{"compound": "ScSb3S6", "space_group": "#11", "method": "r²SCAN and r²SCAN+rVV10", "electronic permittivity": 9.85, "ionic permittivity": 29.0, "refractive index": 3.14, "birefringence": 0.386, "reflectance below the gap": 0.267, "electronic polarisability [Å³ per formula unit]": 41.7}
{"compound": "CdPd2Sc", "space_group": "#225", "method": "r2SCAN", "density of states within about 0.2 eV of the Fermi level [states/eV per atom]": 0.540, "mean Fermi velocity [10⁵ m/s]": 6.730, "shear modulus (Hill average) [GPa]": 23.82, "Young's modulus (Hill average) [GPa]": 67.26, "elastic constant C11 [GPa]": 133.1, "elastic constant C12 [GPa]": 123.5}
{"compound": "Al3Rh", "space_group": "#194", "system": "(11-20) slab, 10.6 Å film", "method": "HSE06", "theoretical band gap [eV]": 0.00}
{"compound": "MoZnN2", "space_group": "#194", "system": "hole transport", "method": "HSE06 + spin-orbit coupling", "highest power factor over relaxation time (300 K) [×10¹⁰ W/(m K² s)]": 3.3, "highest power factor over relaxation time (600 K) [×10¹⁰ W/(m K² s)]": 11}